Computed values

r²SCAN run on Pd₉PtSn₂ (No. 123) finished: energy above the convex hull = 23 meV atom⁻¹, atomization energy per atom = 4.42 eV/atom, total density of states (TDOS) at EF = 0.61 per eV per atom, γ_band = 17.2 mJ/(mol K²), density ρ = 12.29 g/cm^3, E_form (SOC) = -0.326 eV/atom
r²SCAN run on Ba₂MgZn (No. 225) finished: energy above the convex hull = 73 meV atom⁻¹, atomization energy per atom = 1.88 eV/atom, total density of states (TDOS) at EF = 0.73 per eV per atom, γ_band = 6.88 mJ/(mol K²), density ρ = 3.98 g/cm^3
r²SCAN run on V₄WMn (No. 10) finished: energy above the convex hull = 44 meV atom⁻¹, atomization energy per atom = 5.04 eV/atom, total density of states (TDOS) at EF = 0.83 per eV per atom, γ_band = 11.76 mJ/(mol K²), density ρ = 9.01 g/cm^3, E_form (SOC) = -0.058 eV/atom
r²SCAN run on Magnéli phase V5O9 (P-1) finished: energy above the convex hull = 0.0 meV atom⁻¹, atomization energy per atom = 6.16 eV/atom, total density of states (TDOS) at EF = 0.27 per eV per atom, γ_band = 8.8 mJ/(mol K²), density ρ = 4.74 g/cm^3